Calculated properties

compound	space group	functional	result
AlGePr	I4₁md, No. 109	r2SCAN	average Bader volume of Pr 22.4 Å3; average Bader volume of Al 13.9 Å3; average Bader volume of Ge 31.7 Å3
AgCrTi₂	P4/mmm, No. 123	r2SCAN	average Bader volume of Ti 12.3 Å3; average Bader volume of Cr 18.0 Å3; average Bader volume of Ag 21.8 Å3
AsGeZr	P4/nmm, No. 129	r2SCAN	average Bader volume of Zr 13.9 Å3; average Bader volume of Ge 19.4 Å3; average Bader volume of As 23.5 Å3
Y5Ru4In	P4/mmm	r2SCAN	average Bader volume of Y 15.1 Å3; average Bader volume of Ru 25.7 Å3; average Bader volume of In 31.8 Å3
As₂Cs₃KO₅	Cm, No. 8	r2SCAN	average Bader volume of Cs 37.0 Å3; average Bader volume of K 21.8 Å3; average Bader volume of As 23.9 Å3; average Bader volume of O 17.2 Å3
ordered Ba₀.₀₅Sr₀.₉₅	P4/mmm, No. 123	r2SCAN	average Bader volume of Ba 51.8 Å3; average Bader volume of Sr 58.1 Å3
BBa₂Ge₂Ir₂	C2/m, No. 12	r2SCAN	average Bader volume of Ba 27.2 Å3; average Bader volume of Ir 25.7 Å3; average Bader volume of Ge 23.8 Å3; average Bader volume of B 11.0 Å3
Cr5Mn	C2/m	r2SCAN	average Bader volume of Cr 13.2 Å3; average Bader volume of Mn 13.7 Å3
C15H10Br2ClHgN3O	P-1	r2SCAN+rVV10	average Bader volume of Cl 29.8 Å3
F₂OSn₂	C2/m, No. 12	r2SCAN+rVV10	average Bader volume of Sn 22.7 Å3; average Bader volume of O 15.3 Å3; average Bader volume of F 14.6 Å3
CaMnO₃	Pnma, No. 62	r2SCAN+U	average Bader volume of Ca 10.8 Å3; average Bader volume of Mn 6.5 Å3; average Bader volume of O 11.4 Å3
ordered Ba₀.₅Ca₀.₅RhIn₂	Amm2, No. 38	r2SCAN	average Bader volume of Ba 25.6 Å3; average Bader volume of Ca 15.3 Å3; average Bader volume of Rh 24.5 Å3; average Bader volume of In 25.7 Å3
C₂NTi₃	Immm, No. 71	r2SCAN	average Bader volume of Ti 7.7 Å3; average Bader volume of C 12.4 Å3; average Bader volume of N 11.5 Å3
NaS₂Sn	R3̄m, No. 166	r2SCAN	average Bader volume of Na 9.3 Å3; average Bader volume of Sn 17.9 Å3; average Bader volume of S 30.4 Å3
Cs₃O	P6₃/mcm, No. 193	r2SCAN+rVV10	average Bader volume of Cs 70.1 Å3; average Bader volume of O 19.0 Å3
Cl₈Cs₂Sn₃	C2/m, No. 12	r2SCAN+rVV10	average Bader volume of Cs 39.5 Å3; average Bader volume of Sn 22.4 Å3; average Bader volume of Cl 34.3 Å3
C₂₃H₁₆	P1̄, No. 2	r2SCAN+rVV10	average Bader volume of C 10.7 Å3; average Bader volume of H 6.9 Å3
MoCo8	I4/mmm	r2SCAN	average Bader volume of Mo 13.5 Å3; average Bader volume of Co 11.1 Å3
CrCuS₂	R3m, No. 160	r2SCAN	average Bader volume of Cu 13.5 Å3; average Bader volume of Cr 9.6 Å3; average Bader volume of S 21.1 Å3
EuTiF6	Fm-3m	r2SCAN	average Bader volume of Eu 18.5 Å3; average Bader volume of Ti 6.8 Å3; average Bader volume of F 17.0 Å3
Ag₂AuF₆	C2/c, No. 15	r2SCAN	average Bader volume of Ag 17.1 Å3; average Bader volume of Au 21.1 Å3; average Bader volume of F 14.0 Å3
As₄Cu₄O₂Y₃	I4/mmm, No. 139	r2SCAN	average Bader volume of Y 14.3 Å3; average Bader volume of Cu 13.3 Å3; average Bader volume of As 23.3 Å3; average Bader volume of O 12.9 Å3
NiO₃Tm	P2₁/c, No. 14	r2SCAN+U	average Bader volume of Tm 11.5 Å3; average Bader volume of Ni 7.3 Å3; average Bader volume of O 10.8 Å3
As₄Rh₇Sc₃	C2/m, No. 12	r2SCAN	average Bader volume of Sc 10.8 Å3; average Bader volume of Rh 17.3 Å3; average Bader volume of As 16.8 Å3